We ran r2SCAN+rVV10 on UPaCs2S6 [Fm-3m] and found that its field gradient Vzz (Cs) is 0.00 ×10²¹ V/m², its field gradient Vzz (U) is 0.00 ×10²¹ V/m², its field gradient Vzz (S) is 0.164 ×10²¹ V/m², its field gradient's asymmetry (S) is 0.00, its quadrupole coupling size (S) is 0.276 MHz and its highest NQR line (S) is 0.138 MHz. When TiCuRbSe2S [Cmcm] is calculated with r2SCAN, the field gradient Vzz (Rb) is 5.05 ×10²¹ V/m², the field gradient's asymmetry (Rb) is 0.40, the quadrupole coupling size (Rb) is 16.3 MHz, the highest NQR line (Rb) is 8.36 MHz, the field gradient Vzz (Cu) is -1.96 ×10²¹ V/m² and the field gradient's asymmetry (Cu) is 0.68. We ran r2SCAN on RhLa4Ge3 [Pmm2] and found that its field gradient Vzz (Rh) is -13.1 ×10²¹ V/m² and its field gradient's asymmetry (Rh) is 0.61. When C9H11ClN4 [P-1] is calculated with r2SCAN+rVV10, the field gradient Vzz (Cl) is 34.5 ×10²¹ V/m², the field gradient's asymmetry (Cl) is 0.21, the quadrupole coupling size (Cl) is 68.2 MHz and the highest NQR line (Cl) is 34.3 MHz. When GaNiMg14 [Amm2] is calculated with r2SCAN, the field gradient Vzz (Ni) is -0.72 ×10²¹ V/m², the field gradient's asymmetry (Ni) is 0.26, the quadrupole coupling size (Ni) is 2.84 MHz, the highest NQR line (Ni) is 1.44 MHz, the field gradient Vzz (Ga) is -1.97 ×10²¹ V/m² and the field gradient's asymmetry (Ga) is 0.85. We ran r2SCAN on Y6C2SeS3 [C2/m] and found that its field gradient Vzz (C) is 0.26 ×10²¹ V/m², its field gradient's asymmetry (C) is 0.93, its field gradient Vzz (Se) is 2.55 ×10²¹ V/m² and its field gradient's asymmetry (Se) is 0.35. When La2Pd4Pt2P [I4/mmm] is calculated with r2SCAN, the field gradient Vzz (La) is 4.04 ×10²¹ V/m², the field gradient's asymmetry (La) is 0.00, the quadrupole coupling size (La) is 20.1 MHz, the highest NQR line (La) is 4.31 MHz, the field gradient Vzz (P) is 1.14 ×10²¹ V/m² and the field gradient's asymmetry (P) is 0.00. When WScAcO6 [P-31c] is calculated with r2SCAN, the field gradient Vzz (Sc) is 0.96 ×10²¹ V/m², the field gradient's asymmetry (Sc) is 0.00, the quadrupole coupling size (Sc) is 5.12 MHz, the highest NQR line (Sc) is 1.10 MHz, the field gradient Vzz (Ac) is -10.9 ×10²¹ V/m² and the field gradient's asymmetry (Ac) is 0.00. When RhSc2Y [Pnma] is calculated with r2SCAN, the field gradient Vzz (Rh) is 12.3 ×10²¹ V/m² and the field gradient's asymmetry (Rh) is 0.10. When C20H22N2O10 [P-1] is calculated with r2SCAN+rVV10, the field gradient Vzz (N) is 2.09 ×10²¹ V/m², the field gradient's asymmetry (N) is 0.74, the quadrupole coupling size (N) is 1.03 MHz and the highest NQR line (N) is 0.967 MHz. We ran r2SCAN+rVV10 on KSn2P2 [R-3m] and found that its field gradient Vzz (K) is -1.71 ×10²¹ V/m², its field gradient's asymmetry (K) is 0.00, its quadrupole coupling size (K) is 2.49 MHz, its highest NQR line (K) is 1.25 MHz, its field gradient Vzz (Sn) is -5.53 ×10²¹ V/m² and its field gradient's asymmetry (Sn) is 0.00. When BaPd2Si2 [Cmcm] is calculated with r2SCAN, the field gradient Vzz (Ba) is -13.2 ×10²¹ V/m², the field gradient's asymmetry (Ba) is 0.94, the quadrupole coupling size (Ba) is 75.1 MHz, the highest NQR line (Ba) is 42.7 MHz, the field gradient Vzz (Pd) is 8.69 ×10²¹ V/m² and the field gradient's asymmetry (Pd) is 0.53.